Calculated properties

NaRuF6 (C2)
functional: BLYP
remark: another spin order may be lower
magnetic moment per formula unit: 3.00 μB

defect chalcopyrite zinc gallium sulfide
functional: HSE06+D3
magnetic moment per formula unit: 0.00 μB

In2Mn2O7 (Fd-3m)
functional: DFT-r2SCAN
magnetic moment per formula unit: 6.00 μB

PtNi₂Co₂ (I4/mmm)
functional: DFT-r2SCAN
magnetic moment per formula unit: 5.71 μB

BiFeBa₂O₆ (Fm3̄m)
functional: DFT-r2SCAN
remark: not the ground state; doubtful
magnetic moment per formula unit: 3.11 μB

monocelsian (barium aluminum silicate)
functional: DFT-r2SCAN
magnetic moment per formula unit: 0.00 μB

NiRb₂O₂ (I4/mmm)
functional: PBEsol+U
remark: other calculations of this phase find no net moment
magnetic moment per formula unit: 2.0 μB

Mo₂Ti₂SiB₆ (Cmmm)
functional: DFT-PBEsol
magnetic moment per formula unit: 0.00 μB